Computed values

compound, space group, method, electron-phonon coupling strength λ, conduction-electron mean free path at 300 K [nm]
TaMo3, Cmcm, DFT (PBEsol), 0.249, 18.62